Computed values

Crystal	Space group	Theory	Mean Cs Bader volume [Å³]	Mean Hg Bader volume [Å³]	Mean P Bader volume [Å³]	Mean Se Bader volume [Å³]
Hg<sub>2</sub>Cs<sub>2</sub>P<sub>2</sub>Se<sub>6</sub>	#12	r2SCAN+rVV10	38.3	30.4	15.7	35.1